First-principles data

With DFT-r2SCAN, we obtain for the (10-10) surface of Sc₆RuP₂ [P-62m] (film 18.5 angstroms in thickness) a surface energy of 0.92 J/m2.